Computed values

Compound; Space group; Theory; Remark; Result
T1-phase NaNbO3; -; SevenNet-0 (machine-learned potential); -; unit cell volume (Z = 8) 494.4 Å³
BiTeI; No. 156; B3LYP; it relaxed far from the starting structure; "cell volume V 187.9 Å³; number of atoms in the cell 3"
BiCoO2S; No. 99; MACE-MPA-0 (machine-learned potential); -; "unit cell volume 79.95 Å³; number of atoms in the cell 5"
Ba2FeTaO6; No. 123; PBEsol; not the ground state; volume of the conventional unit cell (10 atoms) 131.2 Å³